* SrTaO2N (Cc): r2SCANh, of the electrons alone, at long wavelengths birefringence magnitude 0.310, index of refraction 2.378
* C4H6CoO6 (P2_1/c, monoclinic): r2SCAN+U+rVV10 hole mass 7° off the c-axis 6.3 m_0, hole effective mass along the b axis 9.8 m_0, m* of holes at 7° from the normal to (100) 39 m_0
* (011)-oriented Ba3NbP3O surface (Pnma, orthorhombic), BaP termination above BaP and NbO, from the bulk band edges: r2SCAN+rVV10 CBM depth below vacuum 2.20 eV
* Au(111) bonded to wurtzite-type ZnO(11−20): r2SCAN+rVV10 with HSE06 band edges Schottky barrier Φn 0.788 eV [observed: Au on ZnO: Schottky barrier for electrons 0.66 eV (film, nitrogen-doped layer, I-V)]
* Ca2MgMoN4 (Pmn2_1, orthorhombic), holes: r2SCAN with spin–orbit coupling Seebeck coefficient at 900 K and a carrier concentration of 1e+18 cm⁻³ 778 μV/K, Seebeck coefficient at 900 K and a carrier concentration of 1e+19 cm⁻³ 580 μV/K, Seebeck coefficient at 900 K and a carrier concentration of 1e+20 cm⁻³ 382 μV/K, Seebeck coefficient at 900 K and a carrier concentration of 1e+21 cm⁻³ 192 μV/K
* Be2SnGeP4 (I-4, tetragonal), holes: HSE06 with spin–orbit coupling peak thermoelectric power factor per relaxation time at room temperature for a thermopower magnitude of 100 μV/K or more 9.3 ×10¹⁰ W/(m K² s), peak thermoelectric power factor per relaxation time at 600 K for a thermopower magnitude of 100 μV/K or more 36 ×10¹⁰ W/(m K² s)
* Ga5Al3PSb7 (Pmm2, orthorhombic): LAK (remark: doubtful: it includes the strain energy of another functional's geometry) ΔHf -0.28 eV per atom
* TiFe6Sn6 (P6/mmm, hexagonal): r2SCAN stiffness matrix element C11 215 GPa, stiffness matrix element C12 72.9 GPa, stiffness matrix element C13 49.8 GPa, stiffness matrix element C33 228 GPa, stiffness matrix element C44 51.2 GPa